hexagonal diamond silicon in P6₃/mmc; LDA; unit cell volume: 78.41 Å³; number of atoms in the cell: 4; volume per atom: 19.60 Å³
C₄H₆N₄O in P2₁/c; r²SCAN+rVV10; volume of the unit cell (Z = 4): 484.8 Å³
Ge₅S₂Se₂Te in R3m; PBEsol (remark: doubtful: it relaxed to a cell whose proportions differ from the given one's by over 8%); unit cell volume (hexagonal axes): 649.4 Å³; number of atoms in the cell: 30; volume per atom: 21.65 Å³
AlN₃ScY in P2/m; MACE-MPA-0 (machine-learned potential); cell volume: 139.3 Å³; number of formula units Z: 2
Al₃Cu₃Ir₂ in P6̄m2; MACE-MPA-0 (machine-learned potential); unit cell volume (Z = 1): 118.2 Å³
Be₂C₃ in Pnnm; PBEsol+D3(BJ); conventional cell volume: 79.25 Å³; number of formula units Z: 2
PtS₃SnTe in P3m1; rev-vdW-DF2; unit cell volume (6 atoms): 137.5 Å³
CSn₇ in P4̄3m; AM05+SOC; cell volume: 236.6 Å³; number of atoms in the cell: 8; volume per atom: 29.58 Å³
La2PBr2 in P-3m1; rev-vdW-DF2; volume of the conventional unit cell (5 atoms): 156.2 Å³
TlYSn2Br8 in P2/m; r²SCAN+rVV10; volume of the conventional unit cell (12 atoms): 422.6 Å³
Se₅Sn₂Zn₃ in I4/mmm; PET-OMat-S (machine-learned potential); unit cell volume: 457.5 Å³; number of atoms in the cell: 20
BaNi₂Si in P6₃/mmc; HSE06; unit cell volume (Z = 2): 156.6 Å³
GdNiPd3In in R3m; PET-OMat-S (machine-learned potential); conventional cell volume (hexagonal axes): 317.2 Å³; number of atoms in the cell: 18
C₂GaPb₂Ti₄ in P6₃/mmc; r2SCAN; unit cell volume (18 atoms): 308.0 Å³
Fe₂TiZn₂₀ in Fd3̄m; HSE06; unit-cell volume: 2631 Å³; number of atoms in the cell: 184; volume per atom: 14.30 Å³
CdInIr₄Si₂Sr₄ in I4mm; PET-MAD-S 1.6 (machine-learned potential); cell volume V (Z = 2): 592.4 Å³
Nb₃S₂ in I4/mmm; vdW-DF2; conventional cell volume: 196.7 Å³; number of formula units Z: 2; volume per atom: 19.67 Å³
Ru3P2 in P-3m1; PBEsol; unit cell volume (5 atoms): 67.58 Å³
CaMgZnBi2 in P3m1; r2SCAN; unit cell volume (5 atoms): 143.2 Å³; volume per atom: 28.63 Å³
Hg₃Pb₂S₄Se in R3m; PET-MAD-S 1.6 (machine-learned potential); cell volume (hexagonal axes): 908.3 Å³; number of atoms in the cell: 30; volume per atom: 30.28 Å³
C₂NZr₃ in I4/mmm; r²SCAN+rVV10+SOC; volume of the unit cell: 152.0 Å³; number of atoms in the cell: 12; volume per atom: 12.67 Å³
AuLaPt in C2/m; r²SCAN+rVV10; conventional cell volume: 269.8 Å³; number of formula units Z: 4; volume per atom: 22.48 Å³
MoNbW₄ in P1̄; SevenNet-l3i5 (machine-learned potential); volume of the unit cell: 98.38 Å³; number of atoms in the cell: 6
GaPdY in Pnma; PET-MAD-S 1.6 (machine-learned potential); unit-cell volume (Z = 4): 235.3 Å³
Br₂CsFSn in P2₁/m; r2SCAN; volume of the conventional unit cell (Z = 2): 319.3 Å³
CoH₅LiY in P4/nmm; r2SCAN; volume of the conventional unit cell: 152.2 Å³; number of formula units Z: 2
CsI₂In in P4/nmm; HSE06; volume of the conventional unit cell (Z = 2): 470.8 Å³
Pb₆SSe₄Te in P3m1; PBEsol; unit-cell volume (Z = 1): 344.7 Å³
GaMnO₃ in Ibca; r2SCAN; volume of the conventional unit cell: 815.2 Å³; number of formula units Z: 16; volume per atom: 10.19 Å³
InGaAl2N4 in R3m; PBEsol; cell volume (hexagonal axes): 285.4 Å³; number of formula units Z: 3; volume per atom: 11.89 Å³
AuGeZn₂ in F4̄3m; PET-OMat-S (machine-learned potential); unit cell volume: 276.3 Å³; number of formula units Z: 4; volume per atom: 17.27 Å³
ZrCu2P2 in Cmcm; r2SCAN; volume of the conventional unit cell: 285.4 Å³; number of atoms in the cell: 20